Computed values

Co3N (P6322), evaluated at temperature T = 300 K by DFT (r2SCAN) → frequency below which heat is carried in 100 nm grains (50%) 118 cm-1, frequency below which heat is carried in 100 nm grains (90%) 212 cm-1
F12K6Sn (R-3) by DFT (r2SCAN) → net magnetic moment 0.11 μB per atom